compound & symmetry & method & remark & highest phonon wavenumber at q = 0 (without LO–TO splitting) [cm^-1] \\
\hline
monoclinic Ag1 In1 Sc2 Se4 & P2/m & PET-MAD-S 1.6 (machine-learned potential) & without LO-TO splitting & 275 \\